Calculated properties

[r2SCAN+rVV10] EuGdSe₂ (space group R-3m), 151Eu Mössbauer spectrum: isomer shift against EuF3 (Eu) = -11.1 mm/s, quadrupole coupling (Eu) = -1.47 mm/s, field gradient Vzz (Eu) = -1.17 ×10²¹ V/m², field gradient's asymmetry (Eu) = 0.00